Simulation summary

Within DFT (r2SCAN), Al3Au4Sc [R-3m] is found to have an E above hull of 103 meV atom⁻¹, a cohesive energy per atom of 4.07 eV/atom, a DOS at EF of 0.39 per eV per atom, a bare linear specific-heat coefficient γb of 7.28 mJ/(mol K²), a calculated density of 11.11 g/cm3 and a ΔEf with SOC of -0.535 eV/atom.

TiInBa2O6 [Fm-3m] was studied in DFT (r2SCAN), where its E above hull equals 48 meV atom⁻¹, its cohesive energy per atom equals 5.55 eV/atom, its DOS at EF equals 0.58 per eV per atom, its bare linear specific-heat coefficient γb equals 13.6 mJ/(mol K²) and its calculated density equals 6.34 g/cm3.

Fe4MnTi [F-43m] was studied in DFT (r2SCAN), where its E above hull equals 0.0 meV atom⁻¹, its cohesive energy per atom equals 4.55 eV/atom, its DOS at EF equals 0.43 per eV per atom, its bare linear specific-heat coefficient γb equals 6.06 mJ/(mol K²) and its calculated density equals 7.01 g/cm3.

Within DFT (r2SCAN), PtPd4Ta2 [C2/m] is found to have an E above hull of 45 meV atom⁻¹, a cohesive energy per atom of 5.94 eV/atom, a DOS at EF of 0.49 per eV per atom, a bare linear specific-heat coefficient γb of 8.05 mJ/(mol K²), a calculated density of 15.05 g/cm3 and a ΔEf with SOC of -0.511 eV/atom.